Formula; Symmetry; Case; Method; Remark; Result
ZrMoC2; P6_3/mmc, hexagonal; -; PET-MAD-S 1.6 (machine-learned potential); -; volume 11.4 A^3/atom
Na32Mn7TiO32; P1, triclinic; -; r2SCAN+U; -; bulk elastic modulus 59 GPa
Sr2CoGa3; P6_3/mmc, hexagonal; -; DFT (r2SCAN); -; "Sr 4d contribution to N(E_F) in states per eV per Sr atom 0.31; Co 3d contribution to N(E_F) in states per eV per Co atom 0.86; Ga 4s contribution to N(E_F) in states per eV per Ga atom 0.058; Ga 4p contribution to N(E_F) in states per eV per Ga atom 0.33"
Fe2Co2PtNi; P6/mmm, hexagonal; superlattice, 2/2 stacking; DFT (PBEsol); -; net spin moment 1.46 μB per atom
Cr4GaC2As; P-6m2, hexagonal; -; DFT (r2SCAN); -; "V_zz(Ga) -15.9 ×10²¹ V/m²; gallium electric field gradient (EFG) asymmetry parameter 0.00; Ga quadrupolar coupling magnitude 65.6 MHz; highest pure quadrupole resonance frequency of gallium 32.8 MHz; V_zz(C) 0.28 ×10²¹ V/m²; carbon electric field gradient (EFG) asymmetry parameter 0.00"
Li2PbGeS4; I-42m; -2.4% uniaxial strain along [001]; DFT (PBEsol); -; "frequency of the lowest Γ-point optical mode (negative values denote imaginary frequencies) 46.04 cm^-1; average ε_∞ 7.938; static refractive index n(0) averaged over directions 2.817; signed birefringence (n_ε − n_ω) 0.082"
AgZnF3; R-3, rhombohedral; -; DFT (r2SCAN); -; "distance to the convex hull 27 meV atom⁻¹; energy of cohesion 3.40 eV atom⁻¹; crystal density 5.56 g/cm3"
Y5GaTe4; C2/m; (31-2) surface; DFT (r2SCAN); on (31−2), N next to Y, H to Ga and Y; "E_a(NH3* dissociation, r2SCAN) 0.96 eV; energy of the NH3 dissociation transition state with the r2SCAN functional -0.11 eV; adsorption energy ΔE_ads of NH3 dissociated into neighboring fragments, calculated with r2SCAN -1.13 eV"